{"formula": "HfZr2CN2", "sg": "Immm", "xc": "PBEsol", "ΔE_f [eV atom⁻¹]": -1.65}
{"formula": "V6CrRu", "sg": "P4/mmm", "xc": "SevenNet-0 (machine-learned potential)", "ΔE_f [eV atom⁻¹]": -0.19}
{"formula": "Pd5Ge", "sg": "Cmme", "xc": "WC", "remark": "doubtful: it includes the strain energy of another functional's geometry", "ΔE_f [eV atom⁻¹]": -0.27}
{"formula": "Tb11Pd4In9", "sg": "Cmmm", "xc": "r2SCAN", "ΔE_f [eV atom⁻¹]": -0.80}
{"formula": "SrVF6", "sg": "R-3m", "xc": "PBEsol", "ΔE_f [eV atom⁻¹]": -3.27}
{"formula": "RbIO3", "sg": "R3m", "xc": "r2SCAN", "ΔE_f [eV atom⁻¹]": -1.01}
{"formula": "PdAuBi", "sg": "Cmcm", "xc": "r2SCAN", "ΔE_f [eV atom⁻¹]": -0.15}
{"formula": "WC-type ruthenium carbide", "xc": "r2SCAN", "ΔE_f [eV atom⁻¹]": 0.56}